Crystal  Symmetry  Theory  Result
LiMg2  P-62m  PBEsol  volume of the unit cell (6 atoms) 127.9 Å³; volume per atom 21.31 Å³
SiC  Pmma  optB88-vdW  cell volume V (Z = 2) 43.59 Å³
Zr3Fe3SiP2  P-62m  r²SCAN  conventional cell volume (9 atoms) 132.9 Å³
MgAl  Fd-3m  MEAM (force field)  unit cell volume 635.3 Å³; number of formula units Z 16; volume per atom 19.85 Å³
Mg6Zn7GaTe7Se7  R3  HSEsol  volume of the conventional unit cell (hexagonal axes, 168 atoms) 4546 Å³
Ta6Cd3Ag  Amm2  r2SCAN+SOC  unit-cell volume (20 atoms) 373.0 Å³
ScNbO4  C2/c  r²SCAN  volume of the conventional unit cell 263.2 Å³; number of formula units Z 4
Y6Ir5Zn  Immm  r²SCAN  cell volume (Z = 2) 486.2 Å³; volume per atom 20.26 Å³
MoMn3B4  Pm  r²SCAN  volume of the conventional unit cell 72.48 Å³; number of atoms in the cell 8; volume per atom 9.060 Å³
Ho5Tm3Os2Al2  F-43m  r²SCAN  unit cell volume 2364 Å³; number of atoms in the cell 96
HfGe2O6  P-31m  r2SCAN+rVV10  conventional cell volume 92.43 Å³; number of atoms in the cell 9
Zr2N  Pnnm  HSE06  cell volume V (Z = 2) 95.58 Å³; volume per atom 15.93 Å³
RuTe5  Cmmm  r²SCAN  conventional cell volume (Z = 2) 342.5 Å³; volume per atom 28.54 Å³
VRu2Zn  Fm-3m  PBEsol  unit cell volume 209.1 Å³; number of atoms in the cell 16
RuAgZn2  P4/mmm  MACE-MPA-0 (machine-learned potential)  cell volume 58.68 Å³; number of atoms in the cell 4; volume per atom 14.67 Å³
Ta3CN2  P-62m  r²SCAN  volume of the conventional unit cell 65.84 Å³; number of atoms in the cell 6